DFT results

crystal & space group & method & result \\
\hline
CoIr3Ni2Si3 & P3m1 & r2SCAN meta-GGA & conventional cell volume (Z = 1) 123.0 Å³; volume per atom 13.67 Å³ \\
Ti$_{2}$O$_{3}$S & Cm, No. 8 & r2SCAN meta-GGA & conventional cell volume 2235 Å³; number of atoms in the cell 156 \\
tin germanide SnGe$_{7}$ & P$\bar{4}$3m, No. 215 & GFN1-xTB (tight binding) & conventional cell volume 201.4 Å³; number of formula units Z 1 \\
CsBrCl$_{2}$ & R$\bar{3}$m, No. 166 & DFT-LDA & conventional cell volume (hexagonal axes) 347.7 Å³; number of formula units Z 3; volume per atom 28.97 Å³ \\